DFT results

Compound & Space group & Functional & Result \\
\hline
ZnMg4CdO6 & Cm & PBEsol & volume of the conventional unit cell (Z = 2) 301.2 Å³ \\
Sn2RbBr5 & I4/mcm & vdW-DF-cx & volume of the conventional unit cell 998.7 Å³; number of atoms in the cell 32; volume per atom 31.21 Å³ \\
Ga2InBiO6 & R3 & CHGNet 0.3.0 (machine-learned potential) & volume of the conventional unit cell (hexagonal axes) 370.6 Å³; number of atoms in the cell 30 \\
Mg4SSe3 & Amm2 & r²SCAN+rVV10 & volume of the conventional unit cell 400.4 Å³; number of formula units Z 2; volume per atom 25.03 Å³ \\